Calculations on AuTi<sub>7</sub> in P4/mmm, #123 with PET-OMAD-S (machine-learned potential) (remark: doubtful: it relaxed to a cell whose proportions differ from the given one's by over 8%) yield a volume of the unit cell (8 atoms) of 131.2 Å³.
With DFT-PBEsol, we obtain for AgI in F-43m a unit-cell volume (Z = 4) of 268.0 Å³.
With r²SCAN+rVV10, we obtain for TiNaRbO<sub>3</sub> in C2/c, #15 a unit cell volume (24 atoms) of 351.1 Å³.
Calculations on PtGe<sub>2</sub> in Pnnm, #58 with DFT-r2SCAN yield a volume of the conventional unit cell of 106.3 Å³, a number of atoms in the cell of 6 and a volume per atom of 17.71 Å³.
Calculations on Ga3AlP2Sb2 in P3m1 with DFT-HSE06 yield a cell volume of 196.8 Å³ and a number of formula units Z of 1.
With PET-MAD-S 1.6 (machine-learned potential), we obtain for Ga<sub>2</sub>La in P6/mmm, #191 a cell volume (3 atoms) of 70.87 Å³ and a volume per atom of 23.62 Å³.
With PET-OMat-S (machine-learned potential), we obtain for RhTa<sub>5</sub> in C2/m, #12 a cell volume of 209.9 Å³, a number of atoms in the cell of 12 and a volume per atom of 17.49 Å³.
Calculations on Ba<sub>2</sub>Se<sub>3</sub>S in P1, #1 with DFT-r2SCAN yield a unit-cell volume of 196.4 Å³ and a number of formula units Z of 1.
With HISS, we obtain for Cd<sub>4</sub>Mo in Im-3m, #229 a volume of the conventional unit cell (10 atoms) of 285.4 Å³.
With r²SCAN+rVV10, we obtain for Hf<sub>15</sub>Te<sub>16</sub> in I4mm, #107 a cell volume V of 1591 Å³ and a number of atoms in the cell of 62.
Calculations on ZnSc2GeN4 in I-42m with B1WC yield a volume of the unit cell of 203.6 Å³ and a number of formula units Z of 2.
With MACE-MPA-0 (machine-learned potential), we obtain for SnHgCu<sub>2</sub>Se<sub>2</sub>S<sub>2</sub> in Fmm2, #42 a volume of the unit cell of 757.7 Å³ and a number of formula units Z of 4.
With DFT-r2SCAN, we obtain for Nb<sub>6</sub>InS<sub>8</sub> in P-6, #174 a volume of the unit cell (Z = 1) of 275.1 Å³ and a volume per atom of 18.34 Å³.
With DFT-r2SCAN, we obtain for YNaC<sub>3</sub> in Pmmn, #59 a unit cell volume of 163.9 Å³, a number of atoms in the cell of 10 and a volume per atom of 16.39 Å³.
With r²SCAN+rVV10, we obtain for BeAlO<sub>3</sub>H in R3m, #160 a cell volume (hexagonal axes, Z = 3) of 132.3 Å³ and a volume per atom of 7.350 Å³.
Calculations on Pt2SbSe2 in P63/mmc with DFT-r2SCAN yield a unit-cell volume (10 atoms) of 209.7 Å³.
Calculations on Sn<sub>2</sub>Pb<sub>4</sub>SeTe<sub>5</sub> in P3m1, #156 with DFT-PBEsol yield a unit cell volume (12 atoms) of 381.0 Å³.
With DFT-PBEsol, we obtain for HgPt<sub>3</sub> in Pm-3m, #221 a volume of the unit cell (Z = 1) of 64.36 Å³.
Calculations on Ba3Pt2Sb3 in Cmcm with r²SCAN+rVV10 yield a volume of the unit cell (Z = 4) of 997.8 Å³ and a volume per atom of 31.18 Å³.
With MACE-MPA-0 (machine-learned potential), we obtain for NiCoFe in Imm2, #44 a unit cell volume of 67.60 Å³, a number of formula units Z of 2 and a volume per atom of 11.27 Å³.
Calculations on PbC<sub>2</sub>O<sub>4</sub> in C2/c, #15 with r²SCAN+rVV10 yield a unit cell volume of 360.6 Å³ and a number of formula units Z of 4.
With r²SCAN+D3(BJ), we obtain for C<sub>6</sub>H<sub>2</sub>F<sub>2</sub>N<sub>2</sub>O in P2<sub>1</sub>2<sub>1</sub>2<sub>1</sub>, #19 (remark: doubtful) a cell volume (Z = 4) of 589.4 Å³.
Calculations on BiAu in P6<sub>3</sub>/mmc, #194 with DFT-HSE06 yield a volume of the unit cell (Z = 2) of 102.1 Å³.
Calculations on Rb2MoOCl5 in I4mm with DFT-PBEsol yield a volume of the unit cell (Z = 2) of 477.9 Å³.